Simulation summary

According to r2SCAN, LaCuAsP [Imm2] has an interband ε_2 averaged over 800–2500 nm of 10. At the r2SCAN level, Ge2V2Y [I4/mmm, No. 139] shows an interband ε_2 averaged over 800–2500 nm of 25.